Calculated properties

r2SCAN+rVV10 gives La6Bi3SbSe2 (C2/m, #12) a stiffness matrix element C46 of 20.8 GPa.

r2SCAN+U predicts that CdCoF6 (R-3, #148) has a stiffness matrix element C15 of 14.2 GPa.